Computed values

Calculations on gadolinium oxyselenide in #194 with r2SCAN meta-GGA yield an electron mass (in the ab plane) of 0.87 m_e and an electron mass (along c) of 0.93 m_e.